First-principles data

When In4PAsSb2 (P3m1) is calculated with DFT-PBE, the volume of the unit cell (8 atoms) is 254.8 Å³ and the volume per atom is 31.85 Å³.
When InS (C2/m) is calculated with PBE+D3(BJ), the volume of the unit cell (8 atoms) is 183.0 Å³.
When LiBa4B3N6 (Im-3m) is calculated with optB88-vdW, the volume of the unit cell (28 atoms) is 487.8 Å³.
We ran r²SCAN+D3(BJ) on BiSbAlS4Br (Cm) and found that its volume of the unit cell is 375.0 Å³, its number of atoms in the cell is 16 and its volume per atom is 23.44 Å³.
When B2BiAs (P-4m2) is calculated with r²SCAN+rVV10, the volume of the unit cell (4 atoms) is 67.00 Å³.
When Au2Cd3 (R-3m) is calculated with DFT-r2SCAN, the volume of the unit cell (hexagonal axes, Z = 3) is 290.6 Å³ and the volume per atom is 19.37 Å³.
When Ni4SiGe (P-6m2) is calculated with DFT-PBEsol, the volume of the unit cell (6 atoms) is 66.21 Å³ and the volume per atom is 11.03 Å³.
We ran DFT-r2SCAN on Na2BaSiO4 (I-42m) and found that its volume of the unit cell (Z = 2) is 225.0 Å³ and its volume per atom is 14.06 Å³.
When MnAl4 (I4/m) is calculated with DFT-HSE06 (remark: doubtful), the volume of the unit cell (10 atoms) is 160.7 Å³.
We ran DFT-r2SCAN on FeCo2Ga3 (P4/mmm) and found that its volume of the unit cell is 72.24 Å³, its number of formula units Z is 1 and its volume per atom is 12.04 Å³.
We ran r²SCAN+D3(BJ)-ATM on Mo5Al (P2/m) and found that its volume of the unit cell is 91.86 Å³, its number of atoms in the cell is 6 and its volume per atom is 15.31 Å³.
When NaCa3TiO5 (C2/m) is calculated with DFT-r2SCAN, the volume of the unit cell is 508.0 Å³ and the number of atoms in the cell is 40.
When Li2Be2PSb (P4mm) is calculated with DFT-PBEsol, the volume of the unit cell is 91.06 Å³, the number of atoms in the cell is 6 and the volume per atom is 15.18 Å³.
We ran DFT-HSE06 on TlTiO(AsO4) (Pna2_1) and found that its volume of the unit cell (64 atoms) is 958.1 Å³.
We ran DFT-r2SCAN on Zr2V3Mn (R-3m) and found that its volume of the unit cell (hexagonal axes, Z = 3) is 300.6 Å³ and its volume per atom is 16.70 Å³.
We ran DFT-PBEsol on Pt2GeSi (P2_1/m) and found that its volume of the unit cell (8 atoms) is 124.4 Å³.
When RbSrCl3 (P4/mbm) is calculated with DFT-PBE, the volume of the unit cell (10 atoms) is 350.6 Å³ and the volume per atom is 35.06 Å³.
When beta-SiC is calculated with optB88-vdW, the volume of the unit cell is 83.87 Å³ and the number of atoms in the cell is 8.
When Na5Nd4Si4O16F (I-4) is calculated with DFT-r2SCAN, the volume of the unit cell is 779.4 Å³, the number of formula units Z is 2 and the volume per atom is 12.99 Å³.
We ran DFT-PBEsol on BiScN2 (C2/m) and found that its volume of the unit cell (16 atoms) is 221.9 Å³.
When ZrSiO4 (F-43m) is calculated with PBE+U, the volume of the unit cell (Z = 4) is 574.7 Å³.
When Si2C (C2221) is calculated with DFT-PBE, the volume of the unit cell is 298.4 Å³ and the number of formula units Z is 8.
When PbZn4S3Se2 (R3m) is calculated with DFT-PBEsol, the volume of the unit cell (hexagonal axes) is 686.6 Å³ and the number of atoms in the cell is 30.
We ran DFT-PBEsol on Ba2CuNi3P8 (P-4m2) and found that its volume of the unit cell is 244.4 Å³ and its number of formula units Z is 1.